{"formula": "a-ZrO2 with a crystalline Ti3AlN4 overlayer, interfacial oxygen 2 nm⁻²", "xc": "DFT-r2SCAN", "remark": "a learned potential made the glass; this method failed its lab check", "effective work function [eV]": 3.972}
{"formula": "Au3Ba on amorphous Al2O3", "xc": "DFT-r2SCAN", "remark": "a learned potential made the glass; this method failed a lab check: effective work function on HfO₂", "effective work function [eV]": 3.46}
{"formula": "a-HfSiO4 with a Zr3Pt overlayer", "xc": "DFT-r2SCAN", "remark": "a learned potential made the glass; this method failed a lab check: effective work function on HfO₂", "effective work function [eV]": 3.89}
{"formula": "a-Al2O3 with a crystalline Ti3Zr overlayer, interfacial oxygen 7 nm⁻²", "xc": "DFT-r2SCAN", "remark": "a learned potential made the glass; this method failed its lab check", "effective work function [eV]": 3.239}
{"formula": "a-HfO2 with a crystalline HfWC2 overlayer", "xc": "DFT-r2SCAN", "remark": "a learned potential made the glass; this method failed its lab check", "effective work function [eV]": 3.966}
{"formula": "crystalline Ni3Ru on amorphous ZrO2 with 4.5 O/nm² between them", "xc": "DFT-r2SCAN", "remark": "a learned potential made the glass; this method failed its lab check", "effective work function [eV]": 5.122}